We ran HSE06 on interstitial Cl in amorphous HfAl2O5 (mean over sites) (remark: this method missed its lab check; a learned potential made the glass; only 1 of 6 sites gave a value) and found that its Et − EV, vertical transition -1 → 0 is 0.23 eV and its vertical CTL (-1 → 0) depth from the CBM is 5.51 eV.
When the point defect Bi_Si in Si0.4N0.4O0.2 glass (site average) is calculated with HSE06 (remark: this method missed its lab check in oxides; a learned potential made the glass), the Et − EV, vertical transition +1 → 0 is 3.22 eV, the vertical CTL (+1 → 0) depth from the CBM is 1.43 eV, the Et − EV, vertical transition 0 → -1 is 2.42 eV, the vertical CTL (0 → -1) depth from the CBM is 2.25 eV, the Et − EV, vertical transition -2 → -1 is 2.62 eV and the vertical CTL (-2 → -1) depth from the CBM is 2.07 eV.
We ran HSE06 on the point defect Al_i in Al0.4O0.6 glass (site average) (remark: this method missed its lab check; a learned potential made the glass; only 2 of 6 sites gave a value) and found that its Et − EV, vertical transition +2 → +1 is 4.80 eV and its vertical CTL (+2 → +1) depth from the CBM is 0.80 eV.